| Compound | Space group | Method | Remark | Result |
|---|---|---|---|---|
| Ag4Ca2Ba2TeS3F4 | I4mm | HSE | - | unit cell volume (32 atoms) 650.2 Å³ |
| AlPt3 | Fm-3m | HSE | - | unit cell volume (16 atoms) 240.1 Å³ |
| Ag3Sb4Te8 | C2/m | r2SCAN+rVV10 | - | unit cell volume (30 atoms) 872.4 Å³ |
| SnGa2Be2O7 | Cmc21 | r²SCAN | - | unit cell volume 539.0 Å³; number of atoms in the cell 48 |
| Pt4ScHfMg2Sr2 | C222 | optPBE-vdW | - | unit cell volume 458.5 Å³; number of atoms in the cell 20 |
| AgW2 | P-3m1 | GGA-PBE | - | unit cell volume (Z = 1) 49.46 Å³ |
| NbInNa2O4 | I-42m | GAM | doubtful: it relaxed to a cell whose proportions differ from the given one's by over 8% | unit cell volume (16 atoms) 290.0 Å³ |
| MnVB2 | Amm2 | r²SCAN | - | unit cell volume (8 atoms) 70.32 Å³ |
| K2ReI6 | Fm-3m | PET-OMat-S (machine-learned potential) | not the ground state | unit cell volume (36 atoms) 1526 Å³; volume per atom 42.39 Å³ |
| VNbLiF6 | P42nm | r2SCAN+U | - | unit cell volume 219.1 Å³; number of atoms in the cell 18 |
| AgBSe2 | I-42d | MS1 | - | unit cell volume (Z = 4) 305.2 Å³ |
| Mo2Zn3O9 | P21/m | GGA-PBEsol | - | unit cell volume 411.3 Å³; number of atoms in the cell 28 |
| HfTeI | P-1 | r2SCAN+rVV10 | - | unit cell volume 191.5 Å³; number of formula units Z 2; volume per atom 31.91 Å³ |
| La2Mn2Si2N | P42/nmc | r²SCAN | - | unit cell volume (Z = 2) 283.1 Å³ |
| Mg7Se3Te4 | R3m | PET-MAD-S 1.6 (machine-learned potential) | - | unit cell volume (hexagonal axes, 42 atoms) 1277 Å³; volume per atom 30.40 Å³ |
| Sn4CoV | P4/nbm | r²SCAN | - | unit cell volume 238.3 Å³; number of formula units Z 2 |
| Na2SiO3 | Cmc21 | HSE | - | unit cell volume 308.9 Å³; number of formula units Z 4; volume per atom 12.87 Å³ |
| NiCu2Sn4 | C2/m | LDA | - | unit cell volume (Z = 2) 253.1 Å³; volume per atom 18.08 Å³ |
| alpha-PbO2-type SnO2 | - | r²SCAN | - | unit cell volume (Z = 4) 142.6 Å³ |
| ZrHfO4 | Cmmm | LAK | - | unit cell volume (12 atoms) 154.6 Å³; volume per atom 12.88 Å³ |
| SmCsS2 | R-3m | r²SCAN | - | unit cell volume (hexagonal axes, Z = 3) 371.0 Å³; volume per atom 30.92 Å³ |
| Nb2NaCO2 | P63/mmc | r²SCAN | - | unit cell volume 137.8 Å³; number of formula units Z 2 |
| BiAgAs2S6 | P312 | HSE | - | unit cell volume (10 atoms) 283.1 Å³ |
| HfTiZr6 | Cmmm | GGA-PBEsol | - | unit cell volume (16 atoms) 340.2 Å³ |